Calculations on monolayer GaSe on Mo(100) with r2SCAN+rVV10 with HSE06 band edges (remark: the sheet didn't stay whole; this method failed a lab check: a barrier's change between two contacts, against spectra) yield an electron barrier of 1.758 eV and a hole barrier of 1.23 eV.
With r2SCAN+rVV10 with HSE06 band edges, we obtain for Pt(111) on In2O3(11−20) (corundum structure) an electron barrier of 0.16 eV.
Calculations on rhombohedral RbTmS₂(101̄4) contacted by fluorite-type nickel disilicide (111), coincidence cell 2 with r2SCAN+rVV10 with HSE06 band edges (remark: this method failed a lab check: a barrier's change between two metals on one substrate; 4f levels left out) yield an electron barrier of 1.07 eV and a hole barrier of 2.12 eV.
Calculations on P63/mmc Nb2AlC(0001) on P-4m2 AlInP2(112) [zincblende (110)], fit 3 with r2SCAN+rVV10 with HSE06 band edges (remark: this method failed a lab check: a barrier's change between two metals on one substrate) yield an electron barrier of 0.736 eV and a hole barrier of 1.45 eV.